With GW (G0W0@r2SCAN), we obtain for PdCaP2O7 (space group #74) a computed smallest direct gap of 2.85 eV, a renormalisation factor Z at the valence-band maximum of 0.77, a Z factor at the conduction band edge of 0.77, a computed E_g (with SOC) of 2.83 eV and a computed lowest direct bandgap including spin-orbit interaction of 2.85 eV. With r2SCAN+rVV10, we obtain for CrLaSe3 (space group #62) a computed smallest direct gap of 0.36 eV. Calculations on CrTl2LiF6 (space group #225) with HSE06 yield a computed smallest direct gap of 4.48 eV and a computed E_g (with SOC) of 4.44 eV. With HSE06, we obtain for NbNaCsOF5 (space group #60) a computed smallest direct gap of 6.45 eV and a computed E_g (with SOC) of 6.43 eV. Calculations on Al2AmCmO6 (space group #44) with r2SCAN yield a computed smallest direct gap of 0.42 eV. Calculations on glaserite-type Na2BaMgP2O8 (space group #164) with HSE06 yield a computed smallest direct gap of 6.91 eV and a computed E_g (with SOC) of 6.88 eV. In the lab, Pb2O3 (P21/c) shows a density of 10.05 g/cm³ (monoclinic). Calculations on lead sesquioxide (space group #14) with HSE06 yield a computed smallest direct gap of 2.27 eV, a ρ_calc of 9.84 g/cc and a decomposition energy (negative if stable) of 28 meV/atom. Calculations on Ag2PdCr2S6 (space group C2/m) with HSE06 yield a computed smallest direct gap of 1.71 eV. Calculations on AlH2Cl3 (space group #63) with HSE06 yield a computed smallest direct gap of 5.76 eV and a computed E_g (with SOC) of 5.73 eV. With HSE06, we obtain for KSiC11NF6 (space group Pm) a computed smallest direct gap of 0.60 eV. Measurements on SiC (cubic, F-43m) find a smallest direct gap of 6.0 eV (300 K). Calculations on 6H-silicon carbide (space group #186) with GW (G0W0@r2SCAN) yield a computed smallest direct gap of 4.46 eV, a renormalisation factor Z at the valence-band maximum of 0.80 and a Z factor at the conduction band edge of 0.83. Calculations on ZnIn2SnP4 (space group I-42m) with HSE06 yield a computed smallest direct gap of 1.46 eV and a computed E_g (with SOC) of 1.43 eV.